Calculated properties

Q: What does SevenNet-l3i5 (machine-learned potential) give for Sc4PdIn3(110) surface in P4/mmm (9.3 Å thick)?
A: The surface energy is 0.7 J/m².